Calculated properties

[r2SCAN] orthorhombic Ti4RhCu [Cmmm]: formation energy = -0.38 eV/atom
[r2SCAN] half-Heusler LiZnSb: elastic constant (C11) = 80.4 GPa, elastic constant (C12) = 31.0 GPa, elastic constant (C44) = 37.5 GPa
[r²SCAN50] K3Zn2F7 [I4/mmm], +2.4% biaxial strain in the (100) plane: calculated band gap = 10.65 eV
[HSE06] stannite Cu2ZnSiTe4, Zn-on-Cu antisite (Zn_Cu) (remark: further charges may be stable): transition level above valence band (+1/0) = 1.12 eV, transition level below conduction band (+1/0) = 0.02 eV
[r²SCAN+U+rVV10] monoclinic Cs6Fe2O5 [Cm]: nearest neighbours (Fe–O) = 1.87 Å, nearest neighbours (Cs–O) = 2.86 Å
[r²SCAN+rVV10] monoclinic CaSbS2I [C2/m]: electrons per atom (filled shells, Sb 5s) = 1.9, band centre from the valence band top (filled shells, Sb 5s) = -8.03 eV, electrons per atom (filled shells, Sb 5p) = 2.3, electrons per atom (filled shells, S 3p) = 4.8, band centre from the valence band top (filled shells, S 3p) = -2.38 eV, electrons per atom (filled shells, I 5p) = 5.6
[r2SCAN] CaMn2Si2C [P4/mmm]: permittivity at 633 nm (ε1) = -1.2, permittivity at 633 nm (ε2) = 22
[HSE06] In7Cl9 [Pa-3]: calculated least direct gap = 2.71 eV, calculated band gap with spin-orbit coupling = 2.70 eV
[r2SCAN] monoclinic Y2Si [C2/m]: calculated band gap = 0.00 eV
[PBEsol] monoclinic CuBS2 [P21] (remark: without LO-TO splitting): highest zone-center phonon = 875 cm-1
[r2SCAN] Ca7GeTa12O38 [R3], (12-32) surface: surface energy = 0.85 J/m2
[r2SCAN] rhombohedral Fr3Os2O8 [R-3m]: states at the Fermi level per eV per atom of its element (Os 5d) = 1.78, states at the Fermi level per eV per atom of its element (O 2p) = 0.58
[r2SCAN] orthorhombic CaSc2O4 [Pnma]: nearest neighbours (Sc–O) = 2.06 Å, nearest neighbours (Ca–O) = 2.41 Å
[r2SCAN] hexagonal LaPd2Zn3 [P6/mmm]: colour CIELAB (L*) = 78, colour CIELAB (b*) = 12, colour CIELAB (C*) = 14
[r2SCAN] orthorhombic BaTeF6 [Fdd2]: bulk over shear modulus = 1.97, longitudinal sound speed = 3.45 km/s, transverse sound speed = 1.90 km/s, mean sound speed = 2.11 km/s, Debye temperature = 249 K, minimum lattice thermal conductivity = 0.63 W/(m K)
[PBEsol+DMFT] MnNi5 [Cmmm]: largest lasting moment of a d shell in the paramagnet = 3.369 μB, largest instantaneous moment of a d shell = 3.566 μB
[r2SCAN] cubic Sm2RhAg [Fm-3m]: formation energy = -0.53 eV/atom
[HSE06] tetragonal ErW(CN)8·4H2O [P4/nmm] (remark: 4f levels left out): calculated band gap = 2.01 eV
[r2SCAN] BiTa2O6F [Imma]: shear modulus = 90.0 GPa, Young's modulus = 224 GPa, Poisson ratio = 0.24, density = 7.97 g/cm³, hydrostatic bulk modulus = 144 GPa, universal anisotropy index = 0.17
[PBEsol+DMFT] Mn5Al6 [Immm]: largest lasting moment of a d shell in the paramagnet = 2.521 μB, largest instantaneous moment of a d shell = 2.916 μB
[r²SCAN+rVV10] monoclinic CsMnSe2 [C2/c]: mean Bader basin volume (Cs) = 38.5 Å³, mean Bader basin volume (Mn) = 13.3 Å³, mean Bader basin volume (Se) = 38.4 Å³
[r²SCAN+rVV10] cubic ordered Mg0.25Hg0.75S [P-43m]: field gradient Vzz (Mg) = 0.00 ×10²¹ V/m², field gradient Vzz (S) = -5.18 ×10²¹ V/m², field gradient's asymmetry (S) = 0.00, quadrupole coupling size (S) = 8.69 MHz, highest NQR line (S) = 4.34 MHz
[r2SCAN] Ca2Rh4InSn3 [P-4m2]: plasma frequency = 3.86 eV, rms Fermi velocity = 5.12 ×10⁵ m/s, resistivity times mean free path = 18.0 ×10⁻¹⁶ Ω m², lowest plasma frequency = 3.37 eV, highest plasma frequency = 4.08 eV, resistivity times mean free path along best axis = 15.6 ×10⁻¹⁶ Ω m²
[r²SCAN + spin-orbit coupling] CsIO3 [R3m], electrons: highest power factor over relaxation time (with a coefficient of at least 100 microvolt per K, 300 K) = 3.2 ×10¹⁰ W/(m K² s), highest power factor over relaxation time (with a coefficient of at least 100 microvolt per K, 600 K) = 9.7 ×10¹⁰ W/(m K² s), highest power factor over relaxation time (with a coefficient of at least 100 microvolt per K, 900 K) = 27 ×10¹⁰ W/(m K² s)